formula; symmetry; system; method; remark; result
MnMoN2; P63/mmc; -; r2SCAN shifted to the HSE06 gap; -; "theoretical energy difference ΔE (absorption onset minus band gap) 0.51 eV; absorption threshold for vertical transitions at α = 10 μm⁻¹ 2.15 eV; α_dir(589 nm) 8.1 per μm; photovoltaic efficiency limit of a 0.5 μm film from direct optical transitions 18.0 %"
lithium lanthanum neptunium oxide LiLaNpO₅; C2/c, No. 15; -; r2SCAN shifted to the HSE06 gap; -; "absorption threshold for vertical transitions at α = 1 μm⁻¹ 4.25 eV; theoretical energy difference ΔE (absorption onset minus band gap) 0.45 eV; absorption threshold for vertical transitions at α = 10 μm⁻¹ 5.08 eV; α_dir(589 nm) 0.00 per μm; photovoltaic efficiency limit of a 0.5 μm film from direct optical transitions 0.0 %"
Fe₂Y₂CP₂; C2/m, No. 12; -; r2SCAN; -; "elastic tensor component C11 218 GPa; elastic tensor component C12 48.3 GPa; elastic tensor component C13 20.2 GPa; elastic tensor component C22 258 GPa; elastic tensor component C23 83.4 GPa; elastic tensor component C33 168 GPa"
Ca-Au-Sn compound Ca₄AuSn₃; P4/mmm, No. 123; -; r2SCAN; -; "orbital-resolved DOS at EF for Ca 3d (eV⁻¹ per Ca atom) 0.27; orbital-resolved DOS at EF for Au 5d (eV⁻¹ per Au atom) 0.032; orbital-resolved DOS at EF for Sn 5s (eV⁻¹ per Sn atom) 0.051; orbital-resolved DOS at EF for Sn 5p (eV⁻¹ per Sn atom) 0.40"
R-3c Ni3C(01-12) on F-43m BAs(110); -; -; r2SCAN+rVV10; -; "d_min (film–substrate) 1.94 Å; interface dipole potential -0.404 eV"
sodium silver indium chloride NaAg₂InCl₆; R3, No. 146; (0001) plane strained biaxially by -4.5%; r2SCAN; without LO-TO splitting; highest Γ-point phonon frequency 278 cm-1
TiAl₂/InGaAs₂(001) metal-semiconductor junction; -; -; r2SCAN with HSE06 band edges; this method failed its lab check; "Schottky barrier Φn -0.24 eV; Schottky barrier Φp 0.76 eV"
TbPd2Sn; Fm-3m; -; r2SCAN; -; K0 119 GPa
barium strontium iridium oxide Ba₂SrIrO₆; C2/m, No. 12; -; LDA; -; magnetic moment per atom 0.19 μB per atom
SnP₂Se₃S₃; R3, No. 146; -; r2SCAN+rVV10; -; "number of electrons in occupied 3p states per S atom 4.5; centre of gravity of the occupied S 3p states with respect to the top of the valence band -2.76 eV"
RaMn₃P₃O₁₂; Imma, No. 74; -; r2SCAN+U; -; spontaneous magnetization 0.65 T
C13H20BrNO4; P-1; -; r2SCAN+rVV10; -; E_form -0.31 eV/atom
Mg-Ru-Cu compound Mg₈RuCu₂; Immm, No. 71; -; r2SCAN; -; "plasma energy 4.41 eV; root mean square (RMS) electron velocity on the Fermi surface 6.33 ×10⁵ m/s; product of resistivity and mean free path 16.8 ×10⁻¹⁶ Ω m²; lowest plasma frequency ωp 2.98 eV; plasma frequency along the direction where it is highest 5.26 eV; ρ × λ (best axis) 11.7 ×10⁻¹⁶ Ω m²"
CoCsC₄O₄; I-4, No. 82; -; r2SCAN; -; "Vzz(Cs) -2.49 ×10²¹ V/m²; EFG asymmetry parameter η at the Cs site 0.00; magnitude of CQ(Cs) 0.206 MHz; position of the highest-frequency peak in the cesium NQR spectrum 0.044 MHz; Vzz(Co) 0.047 ×10²¹ V/m²; EFG asymmetry parameter η at the Co site 0.00"
InSb(110) deposited on Ag₂MoO₄(110); -; -; r2SCAN+rVV10; -; "interfacial work of separation 0.88 J/m^2; d_min (film–substrate) 2.07 Å; interface dipole potential -0.34 eV"
scandium molybdenum arsenide Sc₆MoAs₂; P-62m, No. 189; -; r2SCAN; -; "number of electrons in occupied 4p states per As atom 4.2; occupied As 4p band center relative to the Fermi level -3.54 eV"
Bi₂DyO₄Cl; P4/mmm, No. 123; -; r2SCAN; -; "mh* (ab plane) 0.97 m₀; mh* along c 1.4 m₀"
Tm3Ag3Sb4; I-43d; carriers: holes; a thermal average over PBEsol's bands (fitted to HSE06's); -; hole conductivity effective mass (HSE06 bands) 0.740 m₀
V-Mn-Zn compound VMn₂Zn; P4/mmm, No. 123; -; r2SCAN; metallic, and in good metals electrons carry most of the heat; "ratio of bulk modulus to shear modulus 1.28; speed of longitudinal sound waves 5.57 km/s; speed of sound (transverse waves) 3.45 km/s; average sound velocity 3.80 km/s; T_Debye 469 K; amorphous limit of the lattice thermal conductivity 1.2 W/m-K"
sodium metatantalate (001) surface; Pnma, No. 62; -; r2SCAN; perhaps lowered by a distortion; surface energy γ 0.48 J/m^2
C17H12Br2S5; P-1; -; r2SCAN+rVV10; -; "C–H nearest-neighbor distance 1.08 Å; smallest carbon–carbon separation d_min 1.37 Å; C–S nearest-neighbor distance 1.65 Å; C–Br nearest-neighbor distance 1.90 Å"
LuNiF6; R-3; on the lattice of LuRhF6; PBEsol; -; lowest optical phonon frequency at Γ (imaginary shown as negative) 64.71 cm-1
Pt-Ni compound Pt₇Ni₅; P2/m, No. 10; neutral vacant Ni site (Va_Ni) (next to 5 Ni and 7 Pt), supercell size: 24 atoms; r2SCAN; -; "density of electronic states g(E) within roughly 0.4 eV on either side of the Fermi level 0.992 states/eV per atom; spin polarization P close to the Fermi level -42.97 %; total magnetic moment per cell 12.97 μ_B; max. atomic spin moment ms 1.078 μ_B"
Cu(IO3)(OH); Pnma; -; r2SCAN+rVV10; -; "number of electrons in occupied 3d states per Cu atom 9.2; centre of gravity of the occupied Cu 3d states with respect to the top of the valence band -1.83 eV; number of electrons in occupied 1s states per H atom 0.3; centre of gravity of the occupied H 1s states with respect to the top of the valence band -6.80 eV; number of electrons in occupied 5p states per I atom 2.2; centre of gravity of the occupied I 5p states with respect to the top of the valence band -5.74 eV"
TlAgCeBr6; P-31c; -; r2SCAN+rVV10 shifted to the HSE06 gap; -; "theoretical energy difference ΔE (absorption onset minus band gap) 0.15 eV; absorption threshold for vertical transitions at α = 10 μm⁻¹ 1.77 eV; α_dir(589 nm) 27 per μm; photovoltaic efficiency limit of a 0.5 μm film from direct optical transitions 28.0 %"
double perovskite SnMgLa₂O₆; -; -; r2SCAN; -; "frequency of the highest phonon mode 658 cm-1; DOS-weighted average phonon frequency ωav 318 cm-1; Debye temperature from the mean phonon frequency 610 K; maximum phonon gap width Δω_max 28 cm-1; vibrational zero-point energy 59.2 meV/atom; specific heat capacity at constant volume cV (T = 298 K) 0.388 J g⁻¹ K⁻¹"
RhSbO₄; I4₁md, No. 109; -; r2SCAN; -; "average Bader volume per Rh atom 11.8 Å3; average Bader volume per Sb atom 9.1 Å3; average Bader volume per O atom 11.5 Å3"
thallium yttrium iodide TlYI₄; C2/m, No. 12; -; r2SCAN+rVV10; -; "Vzz(Tl) -7.42 ×10²¹ V/m²; EFG asymmetry parameter η at the Tl site 0.88; Vzz(Y) -5.40 ×10²¹ V/m²; EFG asymmetry parameter η at the Y site 0.24"
Bi₃Se₄Br; C2/m, No. 12; T = 300 K; r2SCAN+rVV10; -; "frequency at 50% cumulative lattice thermal conductivity for 100 nm grains 30 cm-1; frequency at 90% cumulative lattice thermal conductivity for 100 nm grains 83 cm-1"
strontium nickel silicide SrNi₂Si; Pmmn, No. 59; -; PET-OMat-S (machine-learned potential); -; "GH 23.15 GPa; E_VRH 62.24 GPa; Poisson's ratio νH in the Hill approximation 0.344; longitudinal sound velocity vl (polycrystalline) 4.326 km/s; polycrystalline transverse sound velocity 2.108 km/s; elastic Debye temperature θD 266.2 K"
BaCrAsO6; P312; -; r2SCAN+U and HSE06; -; "max. longitudinal piezo coefficient e 0.06 C m⁻²; longitudinal piezoelectric d constant maximised over direction 0.6 pC/N; max. piezo charge constant d (shear mode) 1.2 pC/N; absolute hydrostatic piezoelectric constant dh 0.0 pC/N; effective g33 along the optimum direction 3.9 mV m/N; maximum thickness-mode electromechanical coupling coefficient k_t² 0.0 %"
Mg-Ti-Cu-Zn compound MgTiCu₄Zn₂; P4/mmm, No. 123; -; r2SCAN; -; "elastic tensor component C11 221 GPa; elastic tensor component C12 27.2 GPa; elastic tensor component C13 107 GPa; elastic tensor component C33 142 GPa; elastic tensor component C44 86.0 GPa; elastic tensor component C66 15.2 GPa"